Calculations on a 2D sheet of Hf3Zr2SSe9 (space group Cm, monoclinic) (2 ML) with rVV10 yield a calculated smallest direct gap of 0.517 eV.

With r2SCAN, we obtain for AgRu2(P2O7)2 (space group P-1, triclinic) (temperature: 600 K) a cubic forces at classical thermal displacements percent of harmonic of 19, a four phonon percent of heat carrying phonons scattering of 31 and a tunnelling percent of conductivity of 46.

Calculations on GdCoC2 (space group Amm2) with r2SCAN yield an interband ε2 (0.5 eV) of 9.1, an interband ε2 (0.75 eV) of 15, an interband ε2 (1 eV) of 16, an interband ε2 (1.25 eV) of 17, an interband ε2 (1.5 eV) of 17 and an interband ε2 (2 eV) of 12.

With rVV10, we obtain for SiSe2 (space group P-3m1, trigonal) (in the SiS2 lattice) a lowest optical phonon at the zone centre (negative if imaginary) of 137.1 cm⁻¹.

With r²SCAN+rVV10 and r²SCAN, we obtain for MgZnTe2 (space group P3m1) a mean longitudinal polar phonon of 29 meV.

Calculations on MoPd7 (space group I4/mmm) with r2SCAN yield a mean Bader charge (Mo) of 1.10 e and a mean Bader charge (Pd) of -0.16 e.

With vdW-DF, we obtain for a 2D sheet of In2Ga2Se3Te (space group Pm, monoclinic) (1L) a cleavage energy of 0.15 J/m².

With PBEsol, we obtain for the Fe4Co(10-10) surface (space group P-3m1, trigonal) (d_slab = 8.4 Å) (remark: doubtful) a surface energy of 3.27 J/m².

Calculations on the N_{Se} defect in K2GeSe3 (space group P-1, triclinic) (2i site, fractional coordinates 0.28, 0.96, 0.47, growth regime where this defect forms most readily) with r²SCAN+rVV10 with HSE06 band edges yield a formation energy with Fermi level at valence band top (charge 0) of 2.93 eV and a formation energy with Fermi level at valence band top (charge -1) of 4.07 eV.

With r2SCAN, we obtain for Ag6Au5 (space group C2/m, monoclinic) a states at Fermi level with spin-orbit coupling of 0.26 per eV per atom.

With r²SCAN with HSE06 band edges, we obtain for the O_{N} defect in YZn3N3 (space group P6_3/mmc, hexagonal) (Wyckoff position 4f (1/3, 2/3, 0.08), in equilibrium with the host's decomposition products) a formation energy with Fermi level at valence band top (charge 0) of 1.53 eV.

Calculations on CsPuO2(CO3) (space group P6_3/mmc, hexagonal) with r²SCAN+U yield a field gradient Vzz (Cs) of 1.86 ×10²¹ V/m², a field gradient's asymmetry (Cs) of 0.00, a quadrupole coupling size (Cs) of 0.154 MHz, a highest NQR line (Cs) of 0.033 MHz, a field gradient Vzz (C) of 2.87 ×10²¹ V/m² and a field gradient's asymmetry (C) of 0.00.

Calculations on the Mg_{Ga} defect in Ga3AlN4 (space group Pm, monoclinic) (Wyckoff site 1a, x = 0.5, y = 0, z = 0.67) with r²SCAN with HSE06 band edges (remark: further charges may be stable) yield a unpaired electrons (charge 0) of 1 and a unpaired electrons (charge -1) of 0.00.

Calculations on Pb2BO3Br (space group P321, trigonal) with PBEsol yield a mean electron effective mass of 0.93 electron masses.

Calculations on CaLa2Ni3Pt6 (space group R-3m, rhombohedral) with r2SCAN yield a states at Fermi level with spin-orbit coupling of 0.51 per eV per atom and a cohesive energy with spin-orbit coupling of 5.30 eV/atom.

Calculations on the KErW2O8(021) surface (space group C2/c, monoclinic) (outermost layer O (out of 3 O), subsurface O, K, 2 O (out of 3 O) and W2O) with r2SCAN yield an outer atoms move out from slab middle (O) of 0.08 Å.